DFT results

Crystal	Symmetry	Functional	Result
intermetallic CaHfBi	P4/nmm, no. 129	r²SCAN	unit-cell volume (6 atoms) 164.0 Å³; volume per atom 27.34 Å³
InMoO	P-3	r²SCAN	unit cell volume (72 atoms) 1194 Å³; volume per atom 16.58 Å³
zinc-blende CdTe	F-43m, no. 216	r²SCAN	volume of the conventional unit cell 282.0 Å³; number of formula units Z 4
potassium silver magnesium fluoride K3Ag2MgF9	P4/mmm, no. 123	r²SCAN	unit cell volume 226.1 Å³; number of atoms in the cell 15
BaLaSbSe	F-43m, no. 216	r²SCAN	conventional cell volume (Z = 16) 2320 Å³
intermetallic ThRhSn	P-62m, no. 189	r²SCAN	cell volume 203.3 Å³; number of atoms in the cell 9
hafnium tantalum carbide HfTa7C5	R3m, no. 160	PBEsol	unit cell volume (hexagonal axes) 509.8 Å³; number of atoms in the cell 39
Li4B3C	P-3m1, no. 164	r2SCAN+rVV10	conventional cell volume (Z = 1) 79.68 Å³
CaAl2GeO6	C2, no. 5	r²SCAN	conventional cell volume (40 atoms) 438.0 Å³
intermetallic Ir3Pd	Pm-3m, no. 221	PBE	unit cell volume 58.66 Å³; number of atoms in the cell 4; volume per atom 14.67 Å³
intermetallic NbIr2	Cmcm, no. 63	MACE-MPA-0 (machine-learned potential)	unit cell volume (Z = 4) 188.1 Å³
barium lanthanum oxide Ba3LaO4	Pmn21, no. 31	r²SCAN	cell volume V 381.4 Å³; number of atoms in the cell 16; volume per atom 23.84 Å³